Computed values

KAgC2 (space group P4/mmm) / HISS / average volume per atom: 24.4 Å3/atom
Ba4 Ca1 Mn2 Mo1 O12 (space group R3m) / r2SCAN+U and HSE06 / frequency ω of the strongest infrared-active mode: 726 cm^-1 / maximum IR mode intensity: 2580 km/mol / sum of IR intensities: 16640 km/mol / maximum polar LO phonon wavenumber: 870 cm^-1
Mg5TeSe4 (space group Immm), compare: mixture / BEEF-vdW against the same mixture relaxed again / ΔE vs. competing-phase mixture (BEEF-vdW): 76 meV atom⁻¹
F6 H1 Hg2 (space group C2/m) / DFT-r2SCAN / theoretical band gap: 0.00 eV
Co5 Ga4 Ti1 (space group P4/mmm) / DFT-r2SCAN / magnetic moment per atom: 0.00 μB per atom
Ge1 Ir1 Se1 (space group P2_1), substitutional O impurity at the Se site (O_Se), position 2a, x/a = 0.34, y/b = 0.26, z/c = 0.94 / r2SCAN with HSE06 band edges / emission bandwidth at 300 K for hole capture by a center of charge -1: 0.30 eV
Al6 Dy2 Pt1 Si4 (space group R-3m) / DFT-r2SCAN / bare conduction-electron plasma energy Ep: 4.04 eV / minimum Drude plasma frequency over polarization directions: 2.04 eV / lowest bulk plasmon energy: 16.17 eV / fraction of incident sunlight absorbed by an opaque specimen: 48 % / VLT (10 nm film): 22 % / width of the hyperbolic frequency range: 0.11 eV
HfAlOxNy glass (Hf:Al = 70:30, O:N = 50:50) / r2SCAN+rVV10 (remark: a learned potential made the glass) / harmonic cV at 500 K: 0.348 J/(g K) / harmonic cV at 600 K: 0.362 J/(g K)
Ca2 Pd8 Pt1 Sr1 (space group R-3m) / DFT-r2SCAN (remark: metallic, and in good metals electrons carry most of the heat) / ratio of bulk modulus to shear modulus: 2.69 / longitudinal speed of sound: 4.42 km/s / shear sound velocity: 2.21 km/s / Debye sound velocity vD: 2.48 km/s / T_Debye: 278 K / minimal lattice thermal conductivity (k_min): 0.70 W/(m·K)
perovskite GdVO3 / r2SCAN+U / C11: 295 GPa / C12: 133 GPa / C13: 158 GPa / C22: 333 GPa / C23: 125 GPa / C33: 288 GPa
Hf1 Ni1 Zn2 (space group F-43m) / DFT-PBEsol / average volume per atom: 14.2 Å3/atom
As2 Ga4 N1 Sb1 (space group I-42m), at 1.5 GPa / DFT-HSE06 / cell length a: 5.496 angstrom / lattice parameter c: 10.65 angstrom / calculated density: 5.826 g/cm^3 / average distance from each atom to its closest neighbor: 2.183 angstrom / minimum first-shell distance around As: 2.444 angstrom / longest As–neighbour distance in the first coordination sphere: 2.444 angstrom
Pd1 Se4 V1 (space group Cm) / r2SCAN+rVV10 / minimum V–Se interatomic distance: 2.36 angstrom / minimum Pd–Se interatomic distance: 2.49 angstrom
Au1 Mg3 Rh4 (space group I4_1/amd), at 5 GPa / DFT-r2SCAN / ΔV/V: -3.060 %
Li3 Mn1 Nb3 O7 (space group P3m1) / r2SCAN+U / G-modulus: 82 GPa / Young's modulus: 210 GPa
cubic Cu(110)/cubic InP(110) stack / r2SCAN+rVV10 / smallest cross-interface atomic separation: 2.22 angstrom / potential step due to the interface dipole: -0.158 eV
Ca1 Ru1 Sn1 (space group P4/nmm) / DFT-r2SCAN / width of the hyperbolic frequency range: 0.00 eV / absorptive part ε2 of the interband dielectric function averaged from 800 to 2500 nm: 23
Hf5Zr2N2 (space group C2/m) / Ziman's formula (on r2SCAN's electron-phonon coupling, with PBEsol's spin-orbit correction) / phonon-limited (1/ρ)(dρ/dT) at T = 300 K: 0.365 % per K
vanadium dioxide (VO2) (space group Pnma), T = 300 K / r2SCAN+U / median free path of the heat carriers: 21 nm / median group velocity of heat-carrying phonons: 3.2 km/s / κ-weighted median phonon relaxation time: 6.2 ps
Bi1 In2 Mg1 (space group P4/mmm), neutral antisite Bi on the In sublattice (Bi_In), 32 atoms/cell / DFT-HSE06 / density of states N(E) averaged over approximately EF ± 0.4 eV: 0.376 states/eV per atom
Ag3Au2Zn4 (space group C2/m) / DFT-r2SCAN / imaginary part of the interband dielectric function at 0.5 eV: 78 / imaginary part of the interband dielectric function at 0.75 eV: 31 / imaginary part of the interband dielectric function at 1 eV: 12 / imaginary part of the interband dielectric function at 1.25 eV: 5.9 / imaginary part of the interband dielectric function at 1.5 eV: 3.3 / imaginary part of the interband dielectric function at 2 eV: 1.4
Au4 Ca2 La1 Sr1 (space group R-3m) / DFT-r2SCAN / number of electrons in occupied 5d states per La atom: 2.7 / La 5d-band center vs. EF (occupied states): -2.38 eV / number of electrons in occupied 4f states per La atom: 0.2 / La 4f-band center vs. EF (occupied states): -2.67 eV / number of electrons in occupied 5d states per Au atom: 9.8 / Au 5d-band center vs. EF (occupied states): -4.72 eV
Be2 S3 Se1 Zn2 (space group Cm) / DD-RSH-CAM / theoretical band gap: 4.53 eV
NbTcCo (space group Imma) / DFT-r2SCAN / maximum local magnetic moment: 1.62 Bohr magnetons / magnetization: 0.00 T / absolute value of the spin polarization at EF: 0.00 % / energy by which FM order is favored over the best competing order: -76 meV per magnetic atom
Ti2 W1 (space group I4/mmm), (001) in-plane biaxial strain of -1.5% / DFT-r2SCAN (remark: without LO-TO splitting) / highest-frequency Γ mode without LO–TO splitting: 273 cm^-1
Mn1 Na2 Se4 Th1 (space group P2/m) / r2SCAN+rVV10 / average volume per atom: 24.9 Å3/atom
La1 Na1 P2 Se6 (space group P-1) / r2SCAN+rVV10 / distance to the convex hull: 0.0 meV atom⁻¹ / crystal binding energy relative to isolated atoms: 3.82 eV/atom / calculated density: 4.40 g/cm^3
Ru2Te (space group P63/mmc) / PBEsol+DMFT / largest long-lived d-shell local moment in the paramagnetic state: 0.185 Bohr magnetons / largest equal-time local magnetic moment of any d shell: 1.558 Bohr magnetons / quasiparticle mass enhancement: 1.254
Ag3 Rh1 Sr4 (space group R-3m) / DFT-PBEsol / wavenumber of the lowest-lying optical phonon at the Brillouin zone centre (negative if imaginary): 45.96 cm^-1
Cr1 Ti1 V2 (space group P4/mmm) / DFT-r2SCAN / bare conduction-electron plasma energy Ep: 5.04 eV / minimum Drude plasma frequency over polarization directions: 4.44 eV / lowest bulk plasmon energy: 9.89 eV / fraction of incident sunlight absorbed by an opaque specimen: 43 % / VLT (10 nm film): 19 % / width of the hyperbolic frequency range: 0.00 eV
Ag2 Au8 Zn3 (space group Cmmm) / DFT-r2SCAN / volume-normalised absorption cross-section of a small spherical particle in water over 400–700 nm: 26 μm²/μm³ / volume-normalised absorption cross-section of a small spherical particle in water over 700–1350 nm: 2.4 μm²/μm³
C3 Ge7 Si2 (space group Cm) / DFT-r2SCAN / average volume per atom: 16.5 Å3/atom